DFT results

CsLuTe2 (cesium lutetium telluride) (space group R-3m) by r²SCAN => min. optical phonon freq. at Γ (imag. as negative) 50.05 1/cm, average electronic part of the relative permittivity 5.889, static refractive index n(0) averaged over directions 2.427, double refraction (n_e − n_o) -0.271
ScIrGe2 (scandium iridium germanide) (space group Immm) by r²SCAN => average volume per atom 17.7 Å³ per atom
AlSb (aluminum antimonide) (space group F-43m), +0.75% biaxial strain in the (110) plane by r²SCAN => E(ε) − E(0) 1.204 meV/atom, average in-plane stress (tensile positive) 0.867 GPa
La-Pd-Zn compound La6Pd13Zn4 (space group Im-3m) by r²SCAN => DOS(E_F) 0.39 per eV per atom
Ba8Mg2Au (space group C2/m) by r²SCAN => per-atom electron population of the occupied Ba(5p) states 6.0, DOS-weighted average of E − E_F over occupied Ba 5p states -14.57 eV, per-atom electron population of the occupied Au(5d) states 9.8, DOS-weighted average of E − E_F over occupied Au 5d states -4.35 eV
Ni-Bi compound NiBi2 (space group P-3m1) by r2SCAN+rVV10 => enthalpy of formation 0.03 eV/atom
SrBi6O4(PO4)4 (space group P-1) by r²SCAN => ω_max 1116 1/cm, maximum longitudinal phonon frequency at the Gamma point 1115 1/cm, DOS-weighted average phonon frequency ω_av 401 1/cm, T_D derived from the average phonon frequency 770 K, largest phonon band gap 323 1/cm, zero-point energy correction 74.6 meV/atom
Tl2PaU2Se6 (space group C2/m) by r2SCAN+rVV10 shifted to the HSE06 gap => calculated E_onset − E_g 0.09 eV, optical absorption edge at 10 μm⁻¹ (direct transitions only) 1.22 eV, direct optical absorption coefficient α at λ = 589 nm 8.3 per μm, theoretical maximum power conversion efficiency of a 0.5 μm thick solar cell from direct absorption 30.0 %
RuAl2 (space group I4/mmm), at 600 K by r²SCAN => third- to second-order force ratio F_3/F_2 in percent at classical thermal displacements 16, percentage contribution of four-phonon processes to the scattering of heat-carrying phonons 9, percentage contribution of tunneling to thermal conductivity 1
Ta-Ni-Ga compound Ta2Ni2Ga (space group Cmmm) by r²SCAN => intensity reflection coefficient at 450 nm 51 %, intensity reflection coefficient at 550 nm 53 %, intensity reflection coefficient at 633 nm 56 %, intensity reflection coefficient at 650 nm 55 %
Pb2B2S5 (space group P4_12_12) by r²SCAN => electron effective mass 0.67 m_0
Ti-Ta-Nb compound TiTa3Nb (space group C2/m), (510) surface plane, top layer TiTa3Nb, then TiTa3Nb by r²SCAN => surface energy σ 2.35 J/m^2
Ru2Si (space group Pnma), (001) surface, ending in Ru over Si by r²SCAN => WF 4.62 eV
LaAu2InGe (lanthanum gold indium germanide) (space group P4/nmm) by r²SCAN => per-atom electron population of the occupied Ge(4p) states 3.1, DOS-weighted average of E − E_F over occupied Ge 4p states -3.31 eV
α-HoSF by r²SCAN (remark: 4f levels left out) => E_above_hull 0.0 meV/atom, mass per unit volume 7.56 g/cm3; vs experiment: density = 7.46 g/cm³ (tetragonal PbFCl type, X-ray density)
ordered Ta0.8Nb0.2Ir (space group P4/mmm) by r²SCAN => intensity reflection coefficient at 450 nm 57 %, intensity reflection coefficient at 550 nm 51 %, intensity reflection coefficient at 633 nm 44 %, intensity reflection coefficient at 650 nm 43 %
Ca-Pd-Hg compound Ca2Pd2Hg (space group Immm) by r²SCAN => unscreened free-carrier plasma energy ħω_p 5.23 eV, smallest principal Drude plasma energy ħω_p 4.50 eV, lowest plasmon energy 9.44 eV, quasi-static Q_LSPR (−ε_1/ε_2) at 633 nm 0.45, percentage of solar radiation absorbed by an opaque slab 40 %, VLT (10 nm film) 41 %
Ba2RuCuN (barium ruthenium copper nitride) (space group P4/mmm) by r2SCAN+rVV10 => enthalpy of formation -0.25 eV/atom
Tl3BiSe4 (thallium bismuth selenide) (space group R-3m) by r2SCAN+rVV10 => L* 74, CIELAB a* 2, CIELAB b* -5, chroma in the CIE L*a*b* colour space 5
CsMoO3(IO3) (space group Pna2_1) by r²SCAN => stiffness coefficient c44 21.9 GPa, stiffness coefficient c55 18.1 GPa, stiffness coefficient c66 13.3 GPa
Sr-Rh-Ag compound Sr5Rh2Ag2 (space group Cmce) by r²SCAN => per-atom electron population of the occupied Rh(4d) states 9.0, DOS-weighted average of E − E_F over occupied Rh 4d states -1.45 eV, per-atom electron population of the occupied Ag(4d) states 9.9, DOS-weighted average of E − E_F over occupied Ag 4d states -4.98 eV
PbAlPuO6 (space group P-31c) by r²SCAN => in-plane (ab) electron effective mass 38 m_0, conduction-band effective mass along c 9.3 m_0
Ti4NSe5 (space group C2/m) by r²SCAN => NN Ti–N separation 2.06 Å, NN Ti–Se separation 2.49 Å
K5LiIn2NHS5 (space group Cc) by HSE => calculated smallest valence-to-conduction band separation at the same k-point 3.14 eV, calculated band gap in the presence of spin-orbit coupling 3.14 eV
K2NaGaO3 (potassium sodium gallium oxide) (space group Cmme) by r²SCAN => bulk elastic modulus 63 GPa
CrGeTe3(0001)/BaTe2(101) heterointerface by r2SCAN+rVV10 with HSE06 band edges => valence band lineup (CrGeTe3 measured from BaTe2) 0.00768 eV
ScWN3 (space group P21/m) by r²SCAN => NN W–N separation 1.84 Å, NN Sc–N separation 2.21 Å
La-Ru-Bi compound La3RuBi (space group Pm) by r2SCAN+rVV10 => La 5d PDOS at E_F (states/eV/La atom) 0.75, La 4f PDOS at E_F (states/eV/La atom) 0.080, Ru 4d PDOS at E_F (states/eV/Ru atom) 0.33, Bi 6s PDOS at E_F (states/eV/Bi atom) 0.009, Bi 6p PDOS at E_F (states/eV/Bi atom) 0.13
Ca2MgN2 (calcium magnesium nitride) (space group C2/m), +1% biaxial strain in the (001) plane, other dimensions held by r²SCAN (remark: without LO-TO splitting) => top zone-centre optical mode 564 1/cm
C4H10Cl2N10Zn (space group C2/c) by r2SCAN+rVV10 => average net Bader charge per Zn atom 1.23 e, average net Bader charge per C atom 1.38 e, average net Bader charge per N atom -0.94 e, average net Bader charge per H atom 0.40 e, average net Bader charge per Cl atom -0.70 e
DyBi2O4I (space group P4/mmm), I_O defect by HSE (remark: 4f levels left out) => ε(+1/0) − E_v 2.17 eV, E_c − ε(+1/0) 0.00 eV
β-FeP4 (space group C2/c) by r²SCAN => maximum polar LO phonon wavenumber 534 1/cm